Simulation summary

According to r²SCAN + spin-orbit coupling, Pb3Se2At2 (C2/m, #12) has a valence spin splitting of 0.00 meV, a valence spin splitting coefficient α of 0.00 eV Å, a conduction spin splitting of 0.00 meV and a conduction spin splitting coefficient α of 0.00 eV Å.

At the PBEsol level, Al3NiCoRu (P4mm, #99) (ε_biax = +2% in the (110) plane) shows a lowest optical phonon at the zone centre (negative if imaginary) of 125.2 cm⁻¹.

According to OFR2, gamma′-PtFe3N has a formation energy of -0.2 eV per atom.

According to r2SCAN, RuMg2La2 (I4/mmm, #139) has a reflectance (450 nm) of 58 %, a reflectance (550 nm) of 61 %, a reflectance (633 nm) of 61 % and a reflectance (650 nm) of 62 %.

According to r²SCAN+rVV10, a (01-1) slab of C36H34N2NiO6 (P-1, #2) (H termination above H (out of C2OH), H, CH, H, H (out of CH2), C2H (out of C3H2), C (out of CN), N (out of CN), CH (out of C3H2), CH (out of CH2), H, C, C2O (out of C2OH) and 3 H) has a tensile surface stress averaged over directions of 0.0 N/m.

At the HSE06 level, Nd3CuSiS7 (P63) shows an electronic permittivity of 6.39, a refractive index of 2.53, a birefringence of 0.058, a reflectance below the gap of 0.188 and an electronic polarisability of 39.9 Å³ per formula unit.

According to HSE06, N substituting for O paired with Ga substituting for Si in α-quartz SiO2 (remark: the host may rearrange around Ga_Si–N_O(+3); Ga_Si–N_O(+3) may not be converged) has a binding energy (positive if they attract) (Ga_Si(+1) + N_O(+1) + h⁺ → Ga_Si–N_O(+3)) of 4.03 eV.

According to HSE06, hole carriers in CsK2HoP2O8 (P-3m1, #164) (remark: The holes are so heavy that they may hop rather than move in bands, which the calculation assumes) has a highest power factor over relaxation time (300 K) of 19 ×10¹⁰ W/(m K² s), a highest power factor over relaxation time (600 K) of 22 ×10¹⁰ W/(m K² s) and a highest power factor over relaxation time (900 K) of 22 ×10¹⁰ W/(m K² s).